Simulation summary

When a neutral H interstitial in CsKSeF6 (space group P312) (27-atom cell) is calculated with r²SCAN, the max. displacement of host atoms is 0.076 angstrom.
When a neutral C-on-B antisite (C(B)) in PuB2C (space group R-3m, No. 166) (24-atom supercell) is calculated with PBEsol, the max. displacement of host atoms is 0.114 angstrom.
When a neutral native Pt interstitial (Pt(i)) in La3PtSi3 (space group P-1, No. 2) (28-atom supercell) is calculated with r²SCAN, the max. displacement of host atoms is 0.555 angstrom.
We ran r²SCAN on a neutral N interstitial (N(i)) in La2Pt4GeSi3 (space group P-4m2, No. 115) (30-atom supercell) and found that its max. displacement of host atoms is 0.645 angstrom.
When a neutral F interstitial (F(i)) in infinite-layer CaCuO2 (32-atom supercell) is calculated with r²SCAN, the max. displacement of host atoms is 0.360 angstrom.
We ran r²SCAN on a neutral H interstitial (H(i)) in ordered CdS0.875Se0.125 (space group R3m, No. 160) (48-atom supercell) and found that its max. displacement of host atoms is 0.411 angstrom.
When a neutral vacancy on the As sublattice (V(As)) (site 2 of 3) in Ga7As3Sb4 (space group Cm, No. 8) (42-atom supercell) is calculated with r²SCAN, the max. displacement of host atoms is 2.446 angstrom.
We ran HSE06 on a neutral native F interstitial (F(i)) in CsClF6 (space group R-3, No. 148) (24-atom supercell) and found that its max. displacement of host atoms is 1.119 angstrom.